First-principles data

Crystal & Space group & Method & Result \\
\hline
barium triselenide & #63 & PET-OMat-S+D3(BJ) (machine-learned potential) & cell volume 528.6 Å³; number of formula units Z 4 \\
YScF6 & #225 & PET-MAD-S 1.6+D3(BJ) (machine-learned potential) & unit-cell volume (32 atoms) 585.5 Å³; volume per atom 18.30 Å³ \\
LaOsSi3 & I4mm & optB88-vdW & unit cell volume (10 atoms) 188.3 Å³ \\
Nb2SeS2 & #14 & optB88-vdW & volume of the unit cell 760.0 Å³; number of atoms in the cell 40; volume per atom 19.00 Å³ \\
Ba2TaO5 & #1 & r2SCAN meta-GGA & unit cell volume 1275 Å³; number of formula units Z 10; volume per atom 15.94 Å³ \\
SrLa2Rh & #194 & r2SCAN meta-GGA & unit cell volume 315.3 Å³; number of formula units Z 2; volume per atom 39.41 Å³ \\
gadolinium nitride & #225 & r2SCAN+D3 & cell volume 121.5 Å³; number of atoms in the cell 8 \\
CaBPO5 & P3121 & r2SCAN meta-GGA & cell volume V 255.4 Å³; number of atoms in the cell 24 \\
zincblende SiGe & #216 & HISS & unit cell volume (8 atoms) 168.3 Å³ \\
InAl5PAs5 & #25 & DFT (PBEsol) & unit cell volume 279.5 Å³; number of atoms in the cell 12 \\
CdHg3SeTe3 & #123 & PET-OMat-S (machine-learned potential) & unit-cell volume 223.7 Å³; number of formula units Z 1 \\
cubic Ba2BiTaO6 & - & DFT (PBEsol) & unit cell volume 632.4 Å³; number of formula units Z 4 \\